DFT results

Calculations on Hf5Zr2N7 [C2/m, no. 12] with vdW-DF-cx yield a unit cell volume of 326.2 Å³, a number of formula units Z of 2 and a volume per atom of 11.65 Å³. Calculations on Pb2SnTiO6 [Imm2, no. 44] with MACE-MPA-0 (machine-learned potential) yield a unit cell volume of 272.7 Å³, a number of formula units Z of 2 and a volume per atom of 13.63 Å³. With DFT-PBEsol, we obtain for TaNbCu2Si4 [P4mm] a unit cell volume of 109.9 Å³ and a number of formula units Z of 1. Calculations on Zn5SeTe4 [I-4m2, no. 119] with PET-OMat-S (machine-learned potential) yield a unit cell volume of 566.5 Å³, a number of atoms in the cell of 20 and a volume per atom of 28.32 Å³. Calculations on Zn2SCl2 [P-3m1, no. 164] with PBEsol+D3 yield a unit cell volume of 91.67 Å³ and a number of atoms in the cell of 5. Calculations on LiBeAlSi3As6 [P2_1, no. 4] with DFT (r2SCAN) yield a unit cell volume of 993.6 Å³ and a number of formula units Z of 4. Calculations on Sc2PbSnO6 [R3, no. 146] with SevenNet-l3i5 (machine-learned potential) yield a unit cell volume (hexagonal axes, Z = 3) of 403.2 Å³. With PET-OMat-S (machine-learned potential), we obtain for CrMn2Pd [Fm-3m, no. 225] a unit cell volume of 229.1 Å³ and a number of atoms in the cell of 16. With DFT-PBEsol, we obtain for HfZr2TiS8 [C222, no. 21] a unit cell volume (24 atoms) of 527.2 Å³ and a volume per atom of 21.97 Å³. Calculations on Ir2B3 [C2/m, no. 12] with DFT-PBE yield a unit cell volume (Z = 4) of 203.2 Å³. Calculations on KTlFe2O4 [R-3, no. 148] with DFT (r2SCAN) yield a unit cell volume (hexagonal axes) of 759.4 Å³ and a number of atoms in the cell of 48. Calculations on LaCuOS [P4/nmm] with DFT (r2SCAN) yield a unit cell volume of 135.2 Å³ and a number of formula units Z of 2. Calculations on TiFePtGa [F-43m, no. 216] with DFT (r2SCAN) yield a unit cell volume (16 atoms) of 224.0 Å³. Calculations on Li3SbS4 [Pmn21] with DFT (r2SCAN) yield a unit cell volume of 351.2 Å³, a number of formula units Z of 2 and a volume per atom of 21.95 Å³. With GFN1-xTB (tight binding), we obtain for TaSi5Ge6 [P-4m2, no. 115] a unit cell volume of 274.2 Å³, a number of atoms in the cell of 12 and a volume per atom of 22.85 Å³. With DFT-PBEsol, we obtain for RbLiNb2O6 [R32, no. 155] a unit cell volume (hexagonal axes, 30 atoms) of 369.2 Å³ and a volume per atom of 12.31 Å³. Calculations on RbLaS2 [R3m] with vdW-DF-C09 yield a unit cell volume (hexagonal axes) of 359.9 Å³, a number of atoms in the cell of 12 and a volume per atom of 29.99 Å³. With PET-OMAD-S (machine-learned potential), we obtain for Ag2AsS3 [Imm2] a unit cell volume of 259.4 Å³, a number of atoms in the cell of 12 and a volume per atom of 21.62 Å³. With SCAN+rVV10, we obtain for CdMg4S4Se [I-4m2, no. 119] a unit cell volume of 470.3 Å³ and a number of formula units Z of 2. With DFT-PBE, we obtain for ScBN2 [P4/mmm, no. 123] a unit cell volume (Z = 1) of 37.43 Å³. With r²SCAN+SOC, we obtain for In2Al2AsBi3 [R3m, no. 160] a unit cell volume (hexagonal axes) of 787.8 Å³ and a number of atoms in the cell of 24. Calculations on YNbB4 [P6/mmm, no. 191] with DFT (r2SCAN) yield a unit cell volume of 125.8 Å³ and a number of atoms in the cell of 12. With DFT (r2SCAN), we obtain for Cu3VSe2S2 [Cmm2, no. 35] a unit cell volume of 328.8 Å³, a number of atoms in the cell of 16 and a volume per atom of 20.55 Å³. With r²SCAN+rVV10, we obtain for K2PbPuTe4 [P2/m, no. 10] a unit cell volume of 293.9 Å³ and a number of formula units Z of 1.